Sr2Ag(AsO4)2 in C2/m; DFT-r2SCAN; ΔHf -1.94 eV/atom
AmZr₇O₁₆ in P1, no. 1; DFT-r2SCAN; ΔHf -3.63 eV/atom
SrGa2I4 in C2/m; r2SCAN+rVV10; ΔHf -0.94 eV/atom
Mn₃Ru₄Al in Pmmm, no. 47; DFT-r2SCAN; ΔHf -0.28 eV/atom
CaMgSi in P-62m; DFT-r2SCAN; ΔHf -0.49 eV/atom
CoRhPd in I4mm, no. 107; DFT-r2SCAN; ΔHf 0.01 eV/atom
LaAg₂Ga₂ in I4/mmm, no. 139; SOGGA11; ΔHf -0.43 eV/atom
Li₂CuNiF₆ in P2₁/c, no. 14; r2SCAN+U; ΔHf -2.51 eV/atom